formula  symmetry  method  optical constant k of the film at 532 nm  film n at 532 nm
ilmenite-type ZnTiO3  R-3  r²SCAN with the gap of HSE06, with independent particles  0.00  2.28
LiNbO3-type MgO3Sn  -  r²SCAN with the gap of HSE06, with independent particles  0.00  1.91
ThTa2O7  C2/m  r²SCAN with the gap of HSE06, with independent particles  0.00  2.20